DFT results

Au4Al [I4/m]; r2SCAN; Re(ε) at 633 nm -15; ε<sub>2</sub> at 633 nm 11
Ag<sub>3</sub>Ca [Pmmn, No. 59]; r2SCAN; Re(ε) at 633 nm -15; ε<sub>2</sub> at 633 nm 5.9
Y3AgAl3Sn2 [P-62m]; r2SCAN; Re(ε) at 633 nm -0.08; ε<sub>2</sub> at 633 nm 22
Ga<sub>9</sub>Rh<sub>2</sub>Sr [P6/mmm, No. 191]; r2SCAN; Re(ε) at 633 nm -4.2; ε<sub>2</sub> at 633 nm 40
U2N2S [P-3m1]; r2SCAN; Re(ε) at 633 nm 3.7; ε<sub>2</sub> at 633 nm 7.6
ZnIrSc<sub>2</sub> [Fm-3m, No. 225]; r2SCAN; Re(ε) at 633 nm 0.24; ε<sub>2</sub> at 633 nm 8.9
SnInAu<sub>2</sub> [Pmmn, No. 59]; r2SCAN; Re(ε) at 633 nm -23; ε<sub>2</sub> at 633 nm 27
Sn<sub>2</sub>InRh<sub>2</sub>NiLa<sub>3</sub> [Amm2, No. 38]; r2SCAN; Re(ε) at 633 nm 0.75; ε<sub>2</sub> at 633 nm 22
Mn<sub>2</sub>EuO<sub>8</sub> [P-3m1, No. 164]; r2SCAN+rVV10; Re(ε) at 633 nm 7.8; ε<sub>2</sub> at 633 nm 0.66
PbBa<sub>4</sub>TeBr<sub>2</sub> [P2/m, No. 10]; r2SCAN+rVV10; Re(ε) at 633 nm 5.0; ε<sub>2</sub> at 633 nm 4.6
Ni<sub>3</sub>Sc<sub>2</sub>Si [P6<sub>3</sub>/mmc, No. 194]; r2SCAN; Re(ε) at 633 nm -0.43; ε<sub>2</sub> at 633 nm 20
Ir<sub>7</sub>Tb<sub>4</sub>Ge<sub>6</sub> [Im-3m, No. 229]; r2SCAN; Re(ε) at 633 nm 22; ε<sub>2</sub> at 633 nm 17
Zn<sub>2</sub>Sr [P6/mmm, No. 191]; r2SCAN; Re(ε) at 633 nm -12; ε<sub>2</sub> at 633 nm 6.9
SnMg<sub>8</sub> [I4/mmm, No. 139]; r2SCAN; Re(ε) at 633 nm -29; ε<sub>2</sub> at 633 nm 16
Nb<sub>2</sub>La<sub>3</sub>N<sub>6</sub> [I4/mmm, No. 139]; r2SCAN; Re(ε) at 633 nm 8.7; ε<sub>2</sub> at 633 nm 1.5
C40 NbSi2 [P6222]; r2SCAN; Re(ε) at 633 nm 21; ε<sub>2</sub> at 633 nm 17
MgCu5Al2 [I41/amd]; r2SCAN; Re(ε) at 633 nm 1.5; ε<sub>2</sub> at 633 nm 11
Ag<sub>2</sub>CuZr [Pmm2, No. 25]; r2SCAN; Re(ε) at 633 nm -12; ε<sub>2</sub> at 633 nm 17
Sn<sub>3</sub>Pt<sub>2</sub> [P6<sub>3</sub>/mmc, No. 194]; r2SCAN; Re(ε) at 633 nm -2.3; ε<sub>2</sub> at 633 nm 23
Au<sub>2</sub>Cu<sub>4</sub>Pd<sub>3</sub> [C2/m, No. 12]; r2SCAN; Re(ε) at 633 nm -9.1; ε<sub>2</sub> at 633 nm 17
In<sub>6</sub>Pd<sub>4</sub>Ca [P-6m2, No. 187]; r2SCAN; Re(ε) at 633 nm -15; ε<sub>2</sub> at 633 nm 14
Pd<sub>2</sub>ThGd [Amm2, No. 38]; r2SCAN; Re(ε) at 633 nm -0.42; ε<sub>2</sub> at 633 nm 16
TlHg<sub>3</sub> [Pm-3m, No. 221]; r2SCAN; Re(ε) at 633 nm 1.3; ε<sub>2</sub> at 633 nm 9.4
GaAl5 [P-3m1]; r2SCAN; Re(ε) at 633 nm -57; ε<sub>2</sub> at 633 nm 31
Ga<sub>4</sub>Zn<sub>3</sub> [R-3, No. 148]; r2SCAN; Re(ε) at 633 nm -52; ε<sub>2</sub> at 633 nm 15
La<sub>4</sub>CaN<sub>4</sub> [I4/m, No. 87]; r2SCAN; Re(ε) at 633 nm 5.2; ε<sub>2</sub> at 633 nm 2.5
Pt<sub>2</sub>Ba<sub>2</sub>Ge [C2/c, No. 15]; r2SCAN; Re(ε) at 633 nm 1.9; ε<sub>2</sub> at 633 nm 15
TiLuGe [P4/nmm, No. 129]; r2SCAN; Re(ε) at 633 nm 11; ε<sub>2</sub> at 633 nm 15
ScNiIrSn [F-43m]; r2SCAN; Re(ε) at 633 nm 4.7; ε<sub>2</sub> at 633 nm 14
SnAg<sub>4</sub>Mg<sub>5</sub> [P4/mmm, No. 123]; r2SCAN; Re(ε) at 633 nm -24; ε<sub>2</sub> at 633 nm 16
Rh<sub>6</sub>MgSc<sub>5</sub> [Immm, No. 71]; r2SCAN; Re(ε) at 633 nm -7.0; ε<sub>2</sub> at 633 nm 11
Zn<sub>9</sub>Y<sub>2</sub>Ca [R-3m, No. 166]; r2SCAN; Re(ε) at 633 nm -10; ε<sub>2</sub> at 633 nm 10